First-principles data

dolomite CaMg(CO3)2 [R-3], F on O's site | r²SCAN with HSE06 band edges | FWHM at 300 K of the luminescence from hole capture by a centre of charge 0 1.09 eV
tetragonal MgZnS2 [P-4m2], Zn vacancy | r²SCAN with HSE06 band edges (remark: further charges may be stable) | FWHM at 300 K of the luminescence from electron capture by a centre of charge -1 0.42 eV
orthorhombic CaZrO3 [Pnma], N substituting for O, 8d: 0.2, 0.56, 0.7 | r²SCAN with HSE06 band edges | FWHM at 300 K of the luminescence from electron capture by a centre of charge 0 0.69 eV
tetragonal Mg2CdZn2Te5 [I-4m2], Co substituting for Mg | r²SCAN+rVV10 with HSE06 band edges | FWHM at 300 K of the luminescence from hole capture by a centre of charge -1 0.23 eV
tetragonal HfZr3O8 [I-42m], Hf self-interstitial | HSE06 hybrid DFT (remark: further charges may be stable) | FWHM at 300 K of the luminescence from hole capture by a centre of charge +3 0.58 eV
monoclinic Na5Hf2F13 [C2/m], F vacancy, on the 8j site with fractional coordinates 0.13, 0.27, 0.93 | r²SCAN with HSE06 band edges (remark: further charges may be stable) | FWHM at 300 K of the luminescence from hole capture by a centre of charge 0 0.86 eV
alpha-PbO2-type GeO2 [Pbcn], Si on Ge's site | r²SCAN with HSE06 band edges | FWHM at 300 K of the luminescence from electron capture by a centre of charge +1 0.72 eV
MgZnO2 [Pmc21], Li on Zn's site | r²SCAN with HSE06 band edges (remark: further charges may be stable) | FWHM at 300 K of the luminescence from electron capture by a centre of charge 0 0.58 eV